{"compound": "CH3LiO3", "space_group": "Pna21", "method": "r2SCAN+rVV10", "C_V,m at 50 K [J/(mol K)]": 21.6, "C_V,m at 100 K [J/(mol K)]": 47.2, "C_V,m at 200 K [J/(mol K)]": 78.4, "C_V,m at 298 K [J/(mol K)]": 99.2, "C_V,m at 600 K [J/(mol K)]": 138.4, "C_V,m at 1000 K [J/(mol K)]": 163.2}
{"compound": "Mn4Co8Ge3Si", "space_group": "R-3m", "method": "DFT (r2SCAN)", "E_above_hull [meV/atom]": 1, "cohesive energy (E_coh) [eV/atom]": 4.51, "DOS at the Fermi level [per eV per atom]": 0.30, "Sommerfeld constant without mass enhancement [mJ/(mol K²)]": 11.2, "D_calc [g/cc]": 8.58}
{"compound": "La3Cu2Ge3", "space_group": "Cmcm", "method": "DFT (r2SCAN)", "E_above_hull [meV/atom]": 65, "cohesive energy (E_coh) [eV/atom]": 4.64, "DOS at the Fermi level [per eV per atom]": 0.77, "Sommerfeld constant without mass enhancement [mJ/(mol K²)]": 14.56, "D_calc [g/cc]": 6.78}
{"compound": "CuBS2", "space_group": "I-42d", "method": "DFT (PBEsol)", "lowest optical-branch frequency at the BZ center (negative for an imaginary mode) [cm^-1]": 100.0, "linear CTE α_avg (300 K) [ppm/°C]": 7.009, "Gruneisen gamma at 300 K": 1.150, "constant-pressure heat capacity (Cp) at 300 K [J/(mol K)]": 78.28, "S_298.15 [J/(mol K)]": 81.16}
{"compound": "Ca3Al2O6", "space_group": "I4/mmm", "method": "DFT (r2SCAN)", "C_V,m at 50 K [J/(mol K)]": 20, "C_V,m at 100 K [J/(mol K)]": 76, "C_V,m at 200 K [J/(mol K)]": 161, "C_V,m at 298 K [J/(mol K)]": 206, "C_V,m at 600 K [J/(mol K)]": 253, "C_V,m at 1000 K [J/(mol K)]": 266, "experimental value": "Ca3Al2O6 (Pa-3): heat capacity 209.8 J/(mol K) (298 K)"}
{"compound": "MgZrRhGa", "space_group": "F-43m", "method": "PBEsol+DMFT", "Sommerfeld coefficient [mJ/(mol K²)]": 5.960}
{"compound": "Fe3Ge2", "space_group": "R-3m", "method": "DFT (r2SCAN)", "C_V,m at 50 K [J/(mol K)]": 23.0, "C_V,m at 100 K [J/(mol K)]": 67.5, "C_V,m at 200 K [J/(mol K)]": 104.5, "C_V,m at 298 K [J/(mol K)]": 115.0, "C_V,m at 600 K [J/(mol K)]": 122.0, "C_V,m at 1000 K [J/(mol K)]": 124.0}
{"compound": "Sr2Ca2Au3", "space_group": "R-3m", "method": "DFT (r2SCAN)", "E_above_hull [meV/atom]": 81, "cohesive energy (E_coh) [eV/atom]": 3.26, "DOS at the Fermi level [per eV per atom]": 0.79, "Sommerfeld constant without mass enhancement [mJ/(mol K²)]": 13.02, "D_calc [g/cc]": 6.91, "ΔE_f with SOC [eV/atom]": -0.701}
{"compound": "KAgCuBr5", "space_group": "C2/c", "method": "r2SCAN+rVV10", "E_above_hull [meV/atom]": 61, "cohesive energy (E_coh) [eV/atom]": 2.68, "DOS at the Fermi level [per eV per atom]": 0.09, "Sommerfeld constant without mass enhancement [mJ/(mol K²)]": 1.68, "D_calc [g/cc]": 4.33}
{"compound": "theta-Al2Cu", "space_group": "I4/mcm", "method": "DFT (r2SCAN)", "lowest optical-branch frequency at the BZ center (negative for an imaginary mode) [cm^-1]": 148.8, "linear CTE α_avg (300 K) [ppm/°C]": 14.40, "basal-plane linear expansion coefficient α_⊥ at 300 K [ppm/°C]": 11.45, "c-axis coefficient of thermal expansion (CTE) at 300 K [ppm/°C]": 20.31, "Gruneisen gamma at 300 K": 1.861, "constant-pressure heat capacity (Cp) at 300 K [J/(mol K)]": 70.50, "experimental value": "linear thermal expansion coefficient 16.1 10⁻⁶/K, heat capacity 73.56 J/(mol K) (290 to 373 K, mean over 17-100 C)"}
{"compound": "Ti3Fe3BeSi2", "space_group": "P-62m", "system": "double counting: fixed, bands: pbesol, kelvin: 600", "method": "PBEsol+DMFT at 600 K with a fixed double counting", "magnetic-ion contribution to the states at the poorer edge of the DMFT gap (0 if there is no gap or a wide band sets it) [%]": 0.00, "electronic heat capacity coefficient by DMFT [mJ/(mol K²)]": 15.3}
{"compound": "FeAlGe", "space_group": "P42/mmc", "method": "PBEsol+DMFT", "Sommerfeld coefficient [mJ/(mol K²)]": 5.229}
{"compound": "La5MnPb3", "space_group": "Pbcm", "method": "DFT (r2SCAN)", "E_above_hull [meV/atom]": 89, "cohesive energy (E_coh) [eV/atom]": 4.06, "DOS at the Fermi level [per eV per atom]": 0.56, "Sommerfeld constant without mass enhancement [mJ/(mol K²)]": 11.88, "D_calc [g/cc]": 7.82, "ΔE_f with SOC [eV/atom]": -0.596}
{"compound": "Sc9In3O2", "space_group": "P-3m1", "method": "DFT (r2SCAN)", "E_above_hull [meV/atom]": 9, "cohesive energy (E_coh) [eV/atom]": 4.76, "DOS at the Fermi level [per eV per atom]": 0.57, "Sommerfeld constant without mass enhancement [mJ/(mol K²)]": 18.6, "D_calc [g/cc]": 4.84}
{"compound": "Ti4AuAg", "space_group": "P4/mmm", "method": "PBEsol+DMFT", "Sommerfeld coefficient [mJ/(mol K²)]": 8.016}
{"compound": "Ta2NbW3", "space_group": "Cmmm", "method": "DFT (r2SCAN)", "E_above_hull [meV/atom]": 21, "cohesive energy (E_coh) [eV/atom]": 7.78, "DOS at the Fermi level [per eV per atom]": 0.72, "Sommerfeld constant without mass enhancement [mJ/(mol K²)]": 10.14, "D_calc [g/cc]": 16.59, "ΔE_f with SOC [eV/atom]": -0.072}
{"compound": "NbNi", "space_group": "P21/m", "system": "on the lattice of MoNi", "method": "PBEsol+DMFT", "Sommerfeld coefficient [mJ/(mol K²)]": 5.886}
{"compound": "La5Fe3Al2", "space_group": "I213", "method": "DFT (r2SCAN)", "E_above_hull [meV/atom]": 214, "cohesive energy (E_coh) [eV/atom]": 4.07, "DOS at the Fermi level [per eV per atom]": 0.78, "Sommerfeld constant without mass enhancement [mJ/(mol K²)]": 18.3, "D_calc [g/cc]": 6.13}
{"compound": "BaAuGa", "space_group": "P63/mmc", "method": "DFT (r2SCAN)", "E_above_hull [meV/atom]": 74, "cohesive energy (E_coh) [eV/atom]": 3.43, "DOS at the Fermi level [per eV per atom]": 0.50, "Sommerfeld constant without mass enhancement [mJ/(mol K²)]": 3.54, "D_calc [g/cc]": 7.84, "ΔE_f with SOC [eV/atom]": -0.677}
{"compound": "Cr2N", "space_group": "P-31m", "method": "DFT (r2SCAN)", "E_above_hull [meV/atom]": 138, "cohesive energy (E_coh) [eV/atom]": 4.36, "DOS at the Fermi level [per eV per atom]": 0.42, "Sommerfeld constant without mass enhancement [mJ/(mol K²)]": 2.97, "D_calc [g/cc]": 6.36, "experimental value": "cohesive energy 4.78 eV per atom (hexagonal, atomization enthalpy at 298 K, thermochemical cycle), density 6.51 g/cm³ (X-ray density)"}
{"compound": "Ba4GaBr3", "space_group": "P2/c", "method": "r2SCAN+rVV10", "E_above_hull [meV/atom]": 26, "cohesive energy (E_coh) [eV/atom]": 3.60, "DOS at the Fermi level [per eV per atom]": 0.49, "Sommerfeld constant without mass enhancement [mJ/(mol K²)]": 9.28, "D_calc [g/cc]": 4.67}
{"compound": "BiMgIO6", "space_group": "P312", "method": "DFT (r2SCAN)", "C_V,m at 50 K [J/(mol K)]": 29.7, "C_V,m at 100 K [J/(mol K)]": 67.5, "C_V,m at 200 K [J/(mol K)]": 130.5, "C_V,m at 298 K [J/(mol K)]": 167.4, "C_V,m at 600 K [J/(mol K)]": 207.0, "C_V,m at 1000 K [J/(mol K)]": 217.8}
{"compound": "Ta3S4", "space_group": "P63/m", "method": "DFT (r2SCAN)", "E_above_hull [meV/atom]": 22, "cohesive energy (E_coh) [eV/atom]": 6.24, "DOS at the Fermi level [per eV per atom]": 0.44, "Sommerfeld constant without mass enhancement [mJ/(mol K²)]": 7.21, "D_calc [g/cc]": 8.30, "ΔE_f with SOC [eV/atom]": -1.138}
{"compound": "Ir2Co8NiPt", "space_group": "C2", "method": "PBEsol+DMFT", "Sommerfeld coefficient [mJ/(mol K²)]": 129.6}